{"compound": "orthorhombic Al2La2Y", "space_group": "No. 65", "method": "vdW-DF-C09", "calculated band gap [eV]": 0.00}
{"compound": "orthorhombic VUC2", "space_group": "No. 62", "method": "r2SCAN", "calculated band gap [eV]": 0.00}
{"compound": "orthorhombic Bi2Ca4SrO2", "space_group": "No. 25", "method": "LAK", "calculated band gap [eV]": 0.63}
{"compound": "Ca4Mg", "space_group": "I4/m", "system": "(100) surface, 9.6 Å film", "method": "HSE06", "calculated band gap [eV]": 0.00}
{"compound": "CrTa2O5N", "space_group": "C2/m", "method": "HSE06", "calculated band gap [eV]": 3.14}
{"compound": "tetragonal AlBiTeCl4", "space_group": "No. 82", "method": "r2SCAN+rVV10", "calculated band gap [eV]": 2.40}
{"compound": "rhombohedral BaSiO3", "space_group": "No. 166", "method": "GW (G0W0@r2SCAN)", "calculated band gap [eV]": 6.37}
{"compound": "tetragonal Ir4TaMg3", "space_group": "No. 123", "method": "LDA", "calculated band gap [eV]": 0.00}
{"compound": "monoclinic Cd3PbSe2S2", "space_group": "No. 5", "method": "DSH", "calculated band gap [eV]": 2.47}
{"compound": "tetragonal ZnCuTe2", "space_group": "No. 122", "method": "HSE06", "calculated band gap [eV]": 0.00}
{"compound": "monoclinic Sn2NpLi3Se6", "space_group": "No. 12", "method": "r2SCAN", "calculated band gap [eV]": 0.00}
{"compound": "monoclinic InSc2Na3S6", "space_group": "No. 12", "method": "HSE06", "calculated band gap [eV]": 2.76}